NbMnIrNi (Pmmm, No. 47) by r2SCAN+rVV10 => total magnetic moment 2.74 μB/formula unit
L12 Fe3Pt (Pm-3m, No. 221) by r²SCAN => total magnetic moment 9.09 μB/formula unit
Mn4CrO8 (C2/m, No. 12) by PBE+U (remark: other calculations of this phase find no net moment) => total magnetic moment 18.00 μB/formula unit
CaPdPb (Pnma, No. 62) by r²SCAN => total magnetic moment 0.00 μB/formula unit
HfZrCrN3 (I4mm, No. 107) by PBEsol (remark: another spin order may be lower) => total magnetic moment 2.49 μB/formula unit
Ba3Mn2Cd4Sb6 (C2/m, No. 12) by r2SCAN+rVV10 => total magnetic moment 0.00 μB/formula unit
CuCd2AlTe4 (I-42m, No. 121) by r2SCAN+rVV10 => total magnetic moment 0.00 μB/formula unit
CoRuAlSi (F-43m, No. 216) by r²SCAN => total magnetic moment 0.00 μB/formula unit
Sr2SbCl (R-3m, No. 166) by r²SCAN => total magnetic moment 0.00 μB/formula unit
CuGaS2 (Cm, No. 8) by HSE06 => total magnetic moment 0.00 μB/formula unit
BaRu2O5 (P-1, No. 2) by r²SCAN => total magnetic moment 0.00 μB/formula unit
Tl3Sc2CrS6 (C2/m, No. 12) by r²SCAN => total magnetic moment 0.00 μB/formula unit
MgAu2CoC (P4/mmm, No. 123) by MS-B86bl (remark: another spin order may be lower) => total magnetic moment 1.53 μB/formula unit
MnRhNiGe (F-43m, No. 216) by revPBE => total magnetic moment 4.23 μB/formula unit
ThSeS (F-43m, No. 216) by HSE06+D3 => total magnetic moment 0.00 μB/formula unit
YThCoC2 (I4mm, No. 107) by r²SCAN => total magnetic moment 0.00 μB/formula unit
Al4As2Se3 (Imm2, No. 44) by r2SCAN+rVV10 => total magnetic moment 0.00 μB/formula unit
quaternary Heusler RuFeCoSi by WC => total magnetic moment 4.59 μB/formula unit
Bi2TeO6 (Cmce) by r²SCAN => total magnetic moment 0.00 μB/formula unit
B3O4Cl (C2, No. 5) by r2SCAN+rVV10 => total magnetic moment 0.00 μB/formula unit
Tl2Ti3MnO9 (C2/m, No. 12) by PBE+U (remark: another spin order may be lower) => total magnetic moment 3.0 μB/formula unit
YbAg3 (I4/mmm, No. 139) by PBE => total magnetic moment 0.00 μB/formula unit
Cu3AlAs2 (P-4m2, No. 115) by r2SCAN+rVV10 => total magnetic moment 0.00 μB/formula unit
La9In4 (I4/m, No. 87) by r²SCAN => total magnetic moment 0.86 μB/formula unit